Calculated properties

Task: estimate the PET-OMAD-S (machine-learned potential) result for cubic Zr₆CuSn (Pm3̄).
Answer: volume of the conventional unit cell 163.5 Å³ and number of atoms in the cell 8

Q: What does DFT (r2SCAN) give for tetragonal La₄Pb₂C (I4/mmm)?
A: The volume of the conventional unit cell (Z = 2) is 450.1 Å³.

Q: What does r²SCAN+rVV10 give for rhombohedral La₄AsO₂ (R3̄m)?
A: The volume of the conventional unit cell (hexagonal axes) is 578.1 Å³ and the number of formula units Z is 3.

Q: What does DFT (r2SCAN) give for orthorhombic MoCoAs (Pnma)?
A: The volume of the conventional unit cell is 159.4 Å³ and the number of atoms in the cell is 12.